Simulation summary

r2SCAN meta-GGA run on TiFeGe2 (Pbam) finished: shortest Fe–Ge distance = 2.37 Å, shortest Ti–Ge distance = 2.62 Å